Calculated properties

Task: estimate the r²SCAN result for V₂WP₃ (vanadium tungsten phosphide) [Pmc2₁].
Answer: ρλ figure of merit along the worst transport axis 53.2 ×10⁻¹⁶ Ω m²